First-principles data

formula, space group, case, method, remark, result
Mo2Au2CO2, R-3m, -, r2SCAN, -, density 11.59 g/cm³; energy above competing phases 112 meV/atom; cohesive energy 5.32 eV/atom; states at Fermi level 0.17 per eV per atom
monoclinic NiY₃O₆, "P2₁/c, monoclinic", -, r2SCAN+U, -, largest atomic moment 0.99 μB; magnetisation 0.00 T; lead of parallel spins over the best other order -1 meV per magnetic atom
GeTe, -, "neutral Te vacancy (V_Te) in a sheet, 32-atom cell, Te-rich", PBEsol, -, formation energy 1.80 eV
tetragonal Ni₁₄NbHf, "P4/mmm, tetragonal", -, r2SCAN, -, nearest neighbours (Ni–Ni) 2.45 Å; nearest neighbours (Hf–Ni) 2.54 Å; nearest neighbours (Nb–Ni) 2.54 Å
LaMnRuGe2, I-4m2, -, r2SCAN, "metallic, and in good metals electrons carry most of the heat", bulk over shear modulus 1.69; longitudinal sound speed 5.00 km/s; transverse sound speed 2.87 km/s; mean sound speed 3.19 km/s; Debye temperature 357 K; minimum lattice thermal conductivity 0.84 W/(m K)
rhombohedral ZrSrN₂, "R3̄m, rhombohedral", +1.2% biaxial strain in the (0001) plane, GLLB-SC, -, calculated band gap 1.80 eV
tetragonal Ir₅MoMg₂B₂, "P4/mbm, tetragonal", -, r2SCAN, -, mean Bader charge (Mg) 1.67 e; mean Bader charge (Mo) 0.94 e; mean Bader charge (Ir) -0.91 e; mean Bader charge (B) 0.13 e
orthorhombic RbCsAs₂P, "Fmmm, orthorhombic", -, r2SCAN+rVV10, -, "electrons per atom (filled shells, Cs 5p) 6.0; band centre from the valence band top (filled shells, Cs 5p) -9.66 eV; electrons per atom (filled shells, Rb 4p) 6.0; band centre from the valence band top (filled shells, Rb 4p) -11.84 eV; electrons per atom (filled shells, As 4s) 1.7; band centre from the valence band top (filled shells, As 4s) -10.84 eV"